Simulation summary

Crystal & Space group & Theory & Result \\
\hline
Au1 Cu1 In1 & Imma & DFT (r2SCAN) & energy above hull 123 meV/atom; cohesive energy 3.30 eV/atom; states at Fermi level 0.29 per eV per atom; unenhanced Sommerfeld coefficient 2.04 mJ/(mol K²); density 11.96 g/cm³; formation energy with spin-orbit coupling -0.074 eV/atom \\
Ga1 Tb1 & Cmcm & DFT (r2SCAN) & energy above hull 0.0 meV/atom; states at Fermi level 0.57 per eV per atom; unenhanced Sommerfeld coefficient 2.70 mJ/(mol K²); density 7.90 g/cm³; net moment without 4f moments 0.25 μB per formula unit \\
Ni8 P1 & I4/mmm & DFT (r2SCAN) & energy above hull 92 meV/atom; cohesive energy 4.61 eV/atom; states at Fermi level 0.82 per eV per atom; unenhanced Sommerfeld coefficient 17.37 mJ/(mol K²); density 8.87 g/cm³ \\
NbRh7 & Fm-3m & DFT (r2SCAN) & energy above hull 31 meV/atom; cohesive energy 5.82 eV/atom; states at Fermi level 0.97 per eV per atom; unenhanced Sommerfeld coefficient 18.24 mJ/(mol K²); density 11.97 g/cm³ \\
Co1 Ru2 Zr3 & P4/mmm & DFT (r2SCAN) & energy above hull 9 meV/atom; cohesive energy 6.31 eV/atom; states at Fermi level 0.45 per eV per atom; unenhanced Sommerfeld coefficient 6.30 mJ/(mol K²); density 8.66 g/cm³ \\
C1 Cu1 Fe1 La2 & P4/mmm & DFT (r2SCAN) & energy above hull 69 meV/atom; cohesive energy 4.92 eV/atom; states at Fermi level 0.58 per eV per atom; unenhanced Sommerfeld coefficient 6.80 mJ/(mol K²); density 6.45 g/cm³ \\
Ge2 Nb3 Ru3 Si1 & P31m & DFT (r2SCAN) & energy above hull 0.0 meV/atom; cohesive energy 6.18 eV/atom; states at Fermi level 0.62 per eV per atom; unenhanced Sommerfeld coefficient 13.05 mJ/(mol K²); density 9.19 g/cm³ \\
Co2CuAl3 & P4/mmm & DFT (r2SCAN) & energy above hull 7 meV/atom; cohesive energy 4.46 eV/atom; states at Fermi level 0.24 per eV per atom; unenhanced Sommerfeld coefficient 3.42 mJ/(mol K²); density 6.10 g/cm³ \\